With r2SCAN+rVV10, we obtain for Mg$_3$Ag$_2$Si$_2$ (I$\bar{4}$2d) a magnetic moment of 0.00 μB/formula unit.
With r2SCAN meta-GGA, we obtain for Mn5Sn7 (I4mm) (remark: the magnetic order is undecided) a total spin moment of 10.94 μB per formula unit.
Calculations on V$_4$Si$_4$As$_3$Te (P4mm) with r2SCAN meta-GGA yield a total spin moment per formula unit of 0.00 μB.
Calculations on V$_5$Ga$_4$ (I4/mmm) with r2SCAN meta-GGA yield a magnetic moment of 0.93 μB per formula unit.
Calculations on Sb$_8$S$_3$ (R$\bar{3}$m) with r2SCAN+rVV10 yield a magnetic moment of 0.00 μB/formula unit.
Calculations on VTe$_2$ (R3m) with r2SCAN+rVV10 (remark: other calculations of this phase find no net moment) yield a magnetic moment per formula unit of 1.01 μB.
Calculations on ZrRu$_6$Si$_6$ (P6/mmm) with DFT (PBEsol) (remark: doubtful) yield a magnetic moment of 0.48 μB/formula unit.
With r2SCAN+rVV10, we obtain for CaLaGa (P6$_3$/mmc) a total spin moment of 0.00 μB/formula unit.